Computed values

CoFeGe2 (P2_1) was studied in r2SCAN, where its magnetic moment equals 0.00 μB/atom.
Within r2SCAN, NbZnSr2O6 (R-3) is found to have a magnetic moment of 0.10 μB/atom.